Calculated properties

ThP (thorium monophosphide) in Fm-3m, cubic by r²SCAN+rVV10 -> volume of the unit cell 200.5 Å³, number of formula units Z 4
C3Si5 in R3m, rhombohedral by MACE-MPA-0 (machine-learned potential) -> unit cell volume (hexagonal axes) 293.8 Å³, number of atoms in the cell 24
N3Ru2V in P-6, hexagonal by PET-OMat-S (machine-learned potential) -> unit cell volume (6 atoms) 61.65 Å³
ZrGeO4 (zirconium germanate) in I-4m2, tetragonal by SevenNet-l3i5 (machine-learned potential) -> unit cell volume (12 atoms) 156.1 Å³, volume per atom 13.01 Å³
As3Ga4P in P-43m, cubic by GFN1-xTB (tight binding) -> cell volume 188.7 Å³, number of formula units Z 1
BiO6Pb2Ta in R-3, rhombohedral by r²SCAN -> unit-cell volume (hexagonal axes, 30 atoms) 453.5 Å³
Ti2Zn in P-62m, hexagonal by optPBE-vdW -> cell volume V (Z = 2) 98.39 Å³
Hg8P2Se7 in P2221, orthorhombic by r²SCAN -> volume of the conventional unit cell (34 atoms) 958.1 Å³